First-principles data

According to DFT (r2SCAN), Tb$_{6}$Mn$_{23}$ (Fm-3m, cubic) has a net non-4f magnetic moment of 34.90 μB per formula unit, a μ₀M (excl. 4f moments) of 0.78 T and a percent spin polarization at the Fermi level excluding 4f moments of 82.